Calculated properties

crystal & symmetry & method & cell volume (Z = 1) [Å³] \\
\hline
cubic barium cadmium oxide (Ba$_{3}$CdO$_{4}$) & No. 221 & DFT-PBEsol & 151.9 \\